Simulation summary

## Sc2CI2 in P-3m1
r2SCAN+rVV10 results
mean electron mass: 0.61 m_e

## ZrNiGe2 in P4/nmm
MACE-MPA-0 (machine-learned potential) results
lowest optical phonon at the zone centre (negative if imaginary): 93.77 cm⁻¹

## silicon-oxygen glass (33.3 at.% Si and 66.7 at.% O), gold interstitial defect, mean across sites
hybrid DFT (HSE06) results
remark: this method failed its lab check; a learned potential made the glass; HSE06 spreads holes too much in silica
effective correlation energy U (charge +1): 3.84 eV
effective correlation energy U (charge 0): 1.29 eV

## LuSeCl in F-43m, no. 216
vdW-DF-C09 results
bulk modulus: 73 GPa

## Cs4LiNi5S8 in P1, no. 1, pair in the middle configuration
r2SCAN+rVV10 results
remark: doubtful: the moment doesn't fit the electron count, so bands are partly filled on this k-mesh
calculated widest gap near the Fermi level: 0.742 eV
calculated gap between filled and empty levels: 0.000 eV

## monolayer GaSe on Hf(0001)
r2SCAN+rVV10 with HSE06 band edges results
remark: the sheet didn't stay whole; this method failed a lab check: a barrier's change between two contacts, against spectra
electron barrier: 1.51 eV
hole barrier: 1.48 eV

## ordered Ga0.75Al0.25N in Cm, no. 8, nitrogen-on-aluminum antisite
hybrid DFT (HSE06) results
transition level above valence band (+2/+1): 0.65 eV
transition level below conduction band (+2/+1): 3.08 eV
transition level above valence band (+1/0): 1.93 eV
transition level below conduction band (+1/0): 1.79 eV
transition level above valence band (0/-1): 2.35 eV
transition level below conduction band (0/-1): 1.38 eV

## FePdAs in P2_1/m, no. 11, double counting: fixed, bands: r2scan, kelvin: 600
r2SCAN+DMFT at 600 K with a fixed double counting, paramagnetic results
paramagnet's gap by DMFT: 0.0 eV
paramagnet's largest lasting local moment along one axis by DMFT: 1.45 μB
largest instantaneous local moment along one axis by DMFT: 2.19 μB